Simulation summary

NbO5V in Ama2, +2.4% biaxial strain in the (001) plane
functional: PBEsol
strain energy: 3.831 meV/atom
mean in-plane stress σ∥ (positive = tensile): 1.307 GPa

4H-SZn, -1% uniaxial strain along [0001]
functional: vdW-DF
strain energy: 0.872 meV/atom
uniaxial stress (+ tensile, − compressive): -1.233 GPa

Ag3RbTe2 in P-3m1, -0.8% biaxial strain in the (0001) plane
functional: PBEsol
strain energy: 0.377 meV/atom
mean in-plane stress σ∥ (positive = tensile): -0.222 GPa

Ca2Cs4STe3 in Cm, +1.5% shear strain between [001] and [010]
functional: PET-OMat-S (machine-learned potential)
strain energy: 0.013 meV/atom
stress in shear: 0.027 GPa

AlN in R3m, -1.6% uniaxial strain along [0001]
functional: PET-OMat-S (machine-learned potential)
strain energy: 3.369 meV/atom
uniaxial stress (+ tensile, − compressive): -6.181 GPa

Sr2CaO3 in P-3m1, +0.5% biaxial strain in the (0001) plane
functional: PBEsol
strain energy: 0.377 meV/atom
mean in-plane stress σ∥ (positive = tensile): 0.979 GPa

NbO10Ta3 in Cm, +1.6% biaxial strain in the (001) plane, other dimensions held
functional: PBEsol
strain energy: 11.93 meV/atom
mean in-plane stress σ∥ (positive = tensile): 8.705 GPa

GeSi2 in P-3m1, +2.4% biaxial strain in the (0001) plane, other dimensions held
functional: Tersoff (force field)
strain energy: 16.08 meV/atom
mean in-plane stress σ∥ (positive = tensile): 4.890 GPa

InNaO2 in R-3m, -1.6% uniaxial strain along [1-100]
functional: PBEsol+D3
strain energy: 1.967 meV/atom
uniaxial stress (+ tensile, − compressive): -3.161 GPa

spinel MgO4V2, -0.8% uniaxial strain along [001]
functional: SevenNet-0 (machine-learned potential)
remark: not the ground state
strain energy: -0.020 meV/atom
uniaxial stress (+ tensile, − compressive): 0.043 GPa

AlCNSi in P3m1, -1.6% uniaxial strain along [11-20]
functional: r2SCAN
strain energy: 3.775 meV/atom
uniaxial stress (+ tensile, − compressive): -7.202 GPa

HgSe2Te2Zn3 in R3m, +1% uniaxial strain along [1-100]
functional: PBEsol+D3
strain energy: 0.311 meV/atom
uniaxial stress (+ tensile, − compressive): 0.444 GPa

YRhTe in F-43m, -2.4% biaxial strain in the (111) plane, other dimensions held
functional: TM
strain energy: 22.04 meV/atom
mean in-plane stress σ∥ (positive = tensile): -6.843 GPa

Cu2Hf in P6/mmm, +2.25% biaxial strain in the (0001) plane, other dimensions held
functional: PBEsol
remark: doubtful
strain energy: 16.30 meV/atom

AlCuMoNi in P4mm, +2% biaxial strain in the (100) plane
functional: PET-OMat-S (machine-learned potential)
strain energy: 6.486 meV/atom
mean in-plane stress σ∥ (positive = tensile): 4.056 GPa

B20 GeRu, +0.5% uniaxial strain along [110]
functional: SevenNet-0 (machine-learned potential)
strain energy: 0.036 meV/atom
uniaxial stress (+ tensile, − compressive): 0.176 GPa

NbP2 in C2/m, -1% biaxial strain in the (010) plane
functional: PET-MAD-S 1.6 (machine-learned potential)
strain energy: 3.787 meV/atom
mean in-plane stress σ∥ (positive = tensile): -3.874 GPa

SeTe2 in P63mc, +2% uniaxial strain along [1-100]
functional: LDA
strain energy: 1.752 meV/atom
uniaxial stress (+ tensile, − compressive): 0.970 GPa

CuF6Pt in R-3, -1% uniaxial strain along [0001]
functional: SevenNet-0 (machine-learned potential)
strain energy: 0.138 meV/atom
uniaxial stress (+ tensile, − compressive): -0.340 GPa

YAgSSe in Cmm2, +0.75% uniaxial strain along [010]
functional: vdW-DF-cx
strain energy: 0.346 meV/atom
uniaxial stress (+ tensile, − compressive): 0.664 GPa

scrutinyite-type O2Sn, +3.6% shear strain between [010] and [100]
functional: rigid-ion Morse (force field)
strain energy: 6.516 meV/atom
stress in shear: 4.874 GPa

orthorhombic Br3CsPb, -0.8% uniaxial strain along [001]
functional: r2SCAN
strain energy: 0.138 meV/atom
uniaxial stress (+ tensile, − compressive): -0.148 GPa

CdGaSbTe in R3m, +1.5% biaxial strain in the (0001) plane
functional: optB88-vdW
strain energy: 3.562 meV/atom
mean in-plane stress σ∥ (positive = tensile): 1.016 GPa

C5Ge4Si in Cm, +1% uniaxial strain along [010]
functional: r2SCAN
strain energy: 0.686 meV/atom
uniaxial stress (+ tensile, − compressive): 2.029 GPa